Ga3AsSe3 (R3m)
functional: r2SCAN+rVV10
cell volume V (hexagonal axes, 21 atoms): 496.6 Å³

Ge₂Mg₃N₈Si₂Sn (P1, no. 1)
functional: r²SCAN
cell volume V (Z = 1): 189.5 Å³